Computed values

We ran r²SCAN+D3(BJ) on GaInSc₄Y₂C₂ [I4/mmm] and found that its unit-cell volume (20 atoms) is 394.4 Å³.